Calculations on Nb4Ru5Cu (C2/m) with PET-MAD-S 1.6 (machine-learned potential) yield a conventional cell volume of 306.2 Å³ and a number of atoms in the cell of 20.
Calculations on Ca2ScSi2 (P4/mbm) with r2SCAN meta-GGA yield a unit-cell volume of 238.9 Å³, a number of atoms in the cell of 10 and a volume per atom of 23.89 Å³.